Computed values

Compound  Symmetry  Functional  Hydrostatic piezoelectric strain constant [pC/N]  Minimum principal converse piezoelectric coefficient d with the field along the polar axis [pC/N]  Maximum shear piezoelectric coefficient [pC/N]  Maximum thickness-shear electromechanical coupling coefficient k² [%]
Na4LiAgAl2F12  R3  DFT (r2SCAN)  15.8  -5.0  23.5  12.1